Simulation summary

## Pb3GeS3Se [Pmmm]
DFT-PBEsol results
volume of the unit cell: 198.3 Å³
number of formula units Z: 1
volume per atom: 24.79 Å³

## Ga2AsBi [I-42d]
DFT-r2SCAN results
unit-cell volume (16 atoms): 431.7 Å³